Calculated properties

According to DFT (PBE), tetragonal TaNbSe8 [P422, no. 89] has a cell volume of 232.0 Å³ and a number of atoms in the cell of 10.